| Formula | Symmetry | System | observed | Method | Remark | Result |
|---|---|---|---|---|---|---|
| monoclinic LuCu2O4 | C2/c | (110) slab, a half layer of Cu termination above LuO | - | DFT-r2SCAN | - | displacement of surface copper atoms away from the middle of the slab -0.17 Å |
| rutile-type RuO2(100) on orthorhombic CaTiO3(100), fit 2 | - | - | - | r²SCAN+rVV10 | this method failed a lab check: work of separation | separation work 1.72 J m-2 |
| rhombohedral Cu3ScS3 | R-3 | - | - | DFT-r2SCAN | - | mean atoms-in-molecules (AIM) charge on Cu 0.50 e; mean atoms-in-molecules (AIM) charge on Sc 1.80 e; mean atoms-in-molecules (AIM) charge on S -1.10 e |
| tetragonal SrPd2GeSi | I4mm | - | - | DFT-r2SCAN | - | partial DOS of Sr 4d states at E_F per eV and Sr atom 0.51; partial DOS of Pd 4d states at E_F per eV and Pd atom 0.38; partial DOS of Ge 4s states at E_F per eV and Ge atom 0.049; partial DOS of Ge 4p states at E_F per eV and Ge atom 0.57; partial DOS of Si 3p states at E_F per eV and Si atom 0.55 |
| orthorhombic CaTi3O7 | Pnma | - | - | DFT-r2SCAN | - | electron effective mass along the c axis 0.92 m₀; electron effective mass along [010] 1.1 m₀ |
| triclinic LiBeBO3 | P-1 | electron transport | - | HSE06 + spin-orbit coupling | - | Seebeck coefficient at 300 K and a carrier concentration of 1e+18 cm⁻³ -440 μV/K; Seebeck coefficient at 300 K and a carrier concentration of 1e+19 cm⁻³ -246 μV/K; Seebeck coefficient at 300 K and a carrier concentration of 1e+20 cm⁻³ -89 μV/K; Seebeck coefficient at 300 K and a carrier concentration of 1e+21 cm⁻³ -38 μV/K |
| BaSrInSn | Amm2 | - | - | DFT-r2SCAN | - | second-order elastic constant C44 15.8 GPa; second-order elastic constant C55 18.0 GPa; second-order elastic constant C66 28.2 GPa |
| tetragonal AcMnOsGe2 | I-4m2 | - | - | DFT-r2SCAN | - | magnetic moment at the Ac site -0.08 Bohr magnetons; magnetic moment at the Mn site 3.34 Bohr magnetons; magnetic moment at the Os site -0.18 Bohr magnetons; magnetic moment at the Ge site -0.06 Bohr magnetons |
| orthorhombic BaAg2SnS4 | I222 | - | - | DFT-r2SCAN | - | mean longitudinal optical phonon energy 22 meV |
| monoclinic Cu2CdGeSeS3 | Cm | Ge-site Al, in the growth that favours it most | - | r²SCAN with HSE06 band edges | - | ΔE_f(q = 0) with the Fermi energy at the VBM 1.17 eV; ΔE_f(q = -1) with the Fermi energy at the VBM 1.23 eV |
| orthorhombic strontium dialuminate (SrAl4O7) | Pmn2_1 | electron transport | - | HSE06 + spin-orbit coupling | - | max. power factor/τ (T = 300 K) 2.7 ×10¹⁰ W/(m K² s); max. power factor/τ (T = 600 K) 7.7 ×10¹⁰ W/(m K² s); max. power factor/τ (T = 900 K) 14 ×10¹⁰ W/(m K² s) |
| orthorhombic BaLa2TiN4 | Cmcm | - | - | r²SCAN + spin-orbit coupling | The undoped crystal's own electrons and holes change the coefficient by 10 μV/K or more up to 10¹⁸ per cm³ at 900 K, and the second set's often at heavier doping and lower temperature too. Those values hang on the gap, and on giving electrons and holes the same relaxation time. r2SCAN usually makes a gap too narrow. HSE06 gives these bands a gap of 1.95 eV | undoped a-axis Seebeck coefficient at 900 K -398 μV/K; intrinsic b-axis thermopower at 900 K -839 μV/K; thermoelectric power of the undoped crystal parallel to the c axis at 900 K -838 μV/K |
| tetragonal Y2TiIr3Si4 | P-4m2 | - | - | DFT-r2SCAN | - | electric field gradient V_zz at Y 3.16 ×10²¹ V/m²; Y-site field-gradient asymmetry parameter 0.23; electric field gradient V_zz at Ti 1.98 ×10²¹ V/m²; Ti-site field-gradient asymmetry parameter 0.00; Ti NQCC (absolute value) 11.8 MHz; highest zero-field quadrupole resonance frequency of the Ti nuclei 2.53 MHz |
| orthorhombic YNi2Zn10 | Fmmm | - | - | DFT-r2SCAN | - | bare conduction-electron plasma energy E_p 4.54 eV; smallest eigenvalue of the unscreened plasma frequency tensor 4.43 eV; position of the lowest plasmon resonance 12.80 eV; plasmonic quality factor −ε_1/ε_2 at 633 nm 0.33; solar absorptance α_s (opaque) 32 %; fraction of daylight transmitted by a 10-nm-thick film 22 % |
| BaLa2Mn3O9 | P-3c1 | - | - | r²SCAN+U | - | density of states at the Fermi level 0.063 per eV per atom |
| orthorhombic Sc2GeSe | Pmmn | - | - | DFT-r2SCAN | - | real part of the dielectric function at 633 nm 5.7; imaginary relative permittivity (2nk) at 633 nm 14 |
| ScPd6Te | P4/mmm | - | - | DFT-r2SCAN | - | cell volume per atom 16.2 Å^3/atom |
| tetragonal Pt4Ta3Nb | I4/mmm | on the lattice of Pt4NbV3 | - | optPBE-vdW | - | density of states N(E) averaged over approximately E_F ± 0.2 eV 0.524 states/eV per atom |
| trigonal TlPbUBr6 | P-31c | - | - | r²SCAN+U | - | cell volume per atom 40.1 Å^3/atom |
| Ni2In-type calcium difluoride | P6_3/mmc | - | CaF2 (cubic, Fm-3m): formation enthalpy -1228 kJ/mol | PET-MAD-S 1.6 (machine-learned potential) | - | ΔH_f -4.08 eV per atom |
| hexagonal YbCuBi | P6_3mc | - | - | r²SCAN + spin-orbit coupling | The undoped crystal's own electrons and holes change the coefficient by 10 μV/K or more up to 10²¹ per cm³ at 300 K, up to 10²¹ at 600 K and up to 10²¹ at 900 K, and the second set's often at heavier doping and lower temperature too. Those values, of which some even have their sign reversed, hang on the overlap, and on giving electrons and holes the same relaxation time. r2SCAN can close a real gap. HSE06 gives these bands no gap | undoped Seebeck coefficient at 300 K -55 μV/K; undoped Seebeck coefficient at 600 K -70 μV/K; undoped Seebeck coefficient at 900 K -73 μV/K |
| orthorhombic KGaH2 | Pnma | - | - | DFT-r2SCAN | - | cell volume per atom 17.8 Å^3/atom |
| Al7As2Sb5 | R3m | - | - | DFT (LDA) | doubtful: it includes the strain energy of another functional's geometry | ΔH_f -0.25 eV per atom |
| tetragonal Sc2Au2CuZnAl2 | P-4m2 | - | - | DFT-HSE06 | - | density of states N(E) averaged over approximately E_F ± 0.2 eV 0.181 states/eV per atom |
| trigonal LaCr(PO4)2 | P-3 | - | - | r²SCAN+U | - | G 60.4 GPa; modulus of elasticity 142 GPa; Poisson's ratio 0.17; density 4.42 g/cm3; K 66.7 GPa; universal anisotropy factor A_U 0.96 |
| NiIr2Pt | I-4m2 | - | - | DFT-r2SCAN | - | Ni 3d orbital occupancy per atom 8.8; occupied Ni 3d band center relative to the Fermi level -2.02 eV; Ir 5d orbital occupancy per atom 7.9; occupied Ir 5d band center relative to the Fermi level -3.67 eV; Pt 5d orbital occupancy per atom 8.8; occupied Pt 5d band center relative to the Fermi level -4.34 eV |
| tetragonal TlNdMo2O8 | P4/nnc | - | - | DFT-r2SCAN | - | electron effective mass m_n* (density of states) 2.2 m₀; conduction band effective density of states N_c at 300 K 8e+19 cm^-3; energy of the next conduction band above the lowest one 0.00 eV; effective hole mass 2.4 m₀; hole density-of-states effective mass 4.6 m₀; 300 K effective density of valence-band states N_V 2.5e+20 cm^-3 |
| In3Te2 | P-3m1 | - | - | r²SCAN, with independent particles | - | imaginary refractive index k of the film at 248 nm 2.06; index of refraction of the film at 248 nm 0.98 |
| F-43m ZnS(110) on Pm-3m Ca3SnO(110) | - | - | - | r²SCAN+rVV10 | - | separation work 1.47 J m-2; shortest distance across the interface 2.64 Å; interfacial dipole energy 2.57 eV |
| cubic Ba2MnReO6 | Fm-3m | - | - | r²SCAN+U | - | logarithmic derivative of the magnetic moment with respect to volume 0.24 |
| rhombohedral Y4MgAgZn2 | R-3m | - | - | DFT-r2SCAN | - | cell volume per atom 24.0 Å^3/atom |
| orthorhombic HoNbB4 | Pbam | (211) slab | - | DFT-r2SCAN | on (211), N next to Nb, H to B and Nb | r2SCAN E_act for NH3_ads dissociation 0.68 eV; r2SCAN saddle-point energy for NH3 dissociation -0.56 eV |